We ran DFT (r2SCAN) on monoclinic AuPd<sub>2</sub>AgO<sub>4</sub> in P2/m, monoclinic and found that its onset of interband transitions is 0.44 eV, its solar absorptance of an opaque sample is 61 %, its luminous transmittance T<sub>lum</sub> for a 10 nm thin film is 42 %, its spectral width of the hyperbolic regime is 0.00 eV and its ⟨ε<sub>2</sub>^inter⟩ (800–2500 nm) is 9.2.